Calculated properties

| compound | space group | case | method | remark | result |
|---|---|---|---|---|---|
| C4H4I2 | P-1 | - | DFT (LDA) | doubtful | hole eff. mass (directional harmonic avg.) 2.889 m0 |
| Pb2Cd2SSe3 | Cm | at 1.5 GPa | BEEF-vdW | - | hole eff. mass (directional harmonic avg.) 0.479 m0 |
| monoclinic ScHg₂CuSe₄ | Cm | - | DFT (r2SCAN) | - | hole eff. mass (directional harmonic avg.) 0.901 m0 |
| hexagonal ZnCsP | P6̄m2 | uniaxial strain ∥ [11̄00]: -1.6% | r2SCAN+D3(BJ) | - | hole eff. mass (directional harmonic avg.) 0.279 m0; elastic strain energy 2.177 meV per atom; stress along the uniaxial loading direction (positive for tension) -1.565 GPa |
| InSiP | R3m | - | DFT (LDA) | - | hole eff. mass (directional harmonic avg.) 0.180 m0 |
| monoclinic C₃H₈ClNO₄ | P2₁/c | at 4 GPa | rVV10 | doubtful | hole eff. mass (directional harmonic avg.) 4.078 m0 |
| tetragonal Li₂BeBr₄ | I4̄2m | - | SCAN+rVV10 | doubtful | hole eff. mass (directional harmonic avg.) 2.345 m0 |
| Mg3BeC8 | Immm | - | rVV10 | doubtful | hole eff. mass (directional harmonic avg.) 1.762 m0 |